First-principles data

When FeGaAl intermetallic (space group Pmmm, orthorhombic) is calculated with r²SCAN with spin–orbit coupling, the magnetocrystalline anisotropy constant is 0.013 MJ/m³ and the MAE is 0.0038 meV per magnetic atom.
When K2CrAs2 (potassium chromium arsenide) (space group Ibam, orthorhombic) is calculated with r²SCAN with spin–orbit coupling, the magnetocrystalline anisotropy constant is 0.022 MJ/m³, the MAE is 0.020 meV per magnetic atom and the spin-only saturation magnetization μ₀M_s is 0.16 T.
When Ni4Rh4Pt (space group I4/mmm) is calculated with r²SCAN with spin–orbit coupling, the magnetocrystalline anisotropy constant is 3.11 MJ/m³, the MAE is 0.28 meV per magnetic atom, the magnetic anisotropy field H_K is 10 T, the magnetic hardness parameter √(K/(μ₀M_s²)) is 2.58, the upper limit of the energy product is 117 kJ/m³ and the spin-only saturation magnetization μ₀M_s is 0.77 T.
We ran r²SCAN with spin–orbit coupling on NbMnCoIr intermetallic (space group Pmmm, orthorhombic) and found that its magnetocrystalline anisotropy constant is 3.07 MJ/m³, its MAE is 0.56 meV per magnetic atom, its magnetic anisotropy field H_K is 6.7 T, its magnetic hardness parameter √(K/(μ₀M_s²)) is 1.71, its upper limit of the energy product is 263 kJ/m³ and its spin-only saturation magnetization μ₀M_s is 1.15 T.
We ran r²SCAN with spin–orbit coupling on Mn2Pd2Pt intermetallic (space group Immm, orthorhombic) and found that its magnetocrystalline anisotropy constant is 0.70 MJ/m³ and its MAE is 0.16 meV per magnetic atom.
We ran r²SCAN with spin–orbit coupling on Pb2MnI6 (lead manganese iodide) (space group P-31m, trigonal) and found that its magnetocrystalline anisotropy constant is -0.031 MJ/m³ and its MAE is -0.069 meV per magnetic atom.
We ran r²SCAN with spin–orbit coupling on YMg3Co8 (space group R3m) and found that its magnetocrystalline anisotropy constant is 0.32 MJ/m³, its MAE is 0.041 meV per magnetic atom, its magnetic anisotropy field H_K is 0.93 T, its magnetic hardness parameter √(K/(μ₀M_s²)) is 0.74, its upper limit of the energy product is 144 kJ/m³ and its spin-only saturation magnetization μ₀M_s is 0.85 T.
We ran r²SCAN with spin–orbit coupling on MnFe2Rh3 intermetallic (space group P4/mmm, tetragonal) and found that its magnetocrystalline anisotropy constant is -0.18 MJ/m³, its MAE is -0.030 meV per magnetic atom and its spin-only saturation magnetization μ₀M_s is 1.96 T.
We ran r²SCAN with spin–orbit coupling on F6GeMn (space group R-3, rhombohedral) and found that its magnetocrystalline anisotropy constant is 0.014 MJ/m³ and its MAE is 0.0088 meV per magnetic atom.
We ran r²SCAN with spin–orbit coupling on V7Ru5 intermetallic (space group Cmmm, orthorhombic) and found that its magnetocrystalline anisotropy constant is 0.049 MJ/m³, its MAE is 0.0070 meV per magnetic atom and its spin-only saturation magnetization μ₀M_s is 0.15 T.
We ran r²SCAN with spin–orbit coupling on tetragonal BiFeO3 and found that its magnetocrystalline anisotropy constant is -1.93 MJ/m³ and its MAE is -0.80 meV per magnetic atom.
We ran r²SCAN with spin–orbit coupling on NiTa3S6 (nickel tantalum sulfide) (space group P6_322, hexagonal) and found that its magnetocrystalline anisotropy constant is -0.13 MJ/m³ and its MAE is -0.14 meV per magnetic atom.